Computed values

crystal; symmetry; theory; unit-cell volume [Å³]; number of formula units Z
Na2Tl3MnS4; P1, no. 1; r²SCAN; 260.0; 1